Calculated properties

Q: What does MACE-MPA-0 (machine-learned potential) give for hexagonal Cs2GeCS (P-6m2, hexagonal)?
A: The volume of the unit cell (Z = 1) is 143.3 Å³.